Computed values

Within r2SCAN+rVV10, C4H15N5O5S (P-1) is found to have a hole effective mass at 20° from the b axis of 11 m_e, an effective mass of holes at 22° to the bc-plane normal of 15 m_e and an effective hole mass along a direction tilted 19° from the c axis of 44 m_e.